Simulation summary

Q: What does HSE06 give for Sr3Al2O6 in I4/mmm (at 6 GPa) (remark: doubtful: the result may have an error that comes from the set-up or the analysis)?
A: The average distance from the Sr site to its first coordination shell is 2.496 Å.